r2SCAN predicts that BaAs3 (space group C2/m, no. 12) (-0.8% biaxial strain in the (001) plane) has a longest distance from Ba to its first shell of neighbours of 3.773 Å and a strain normal to the (001) plane of 0.678 %.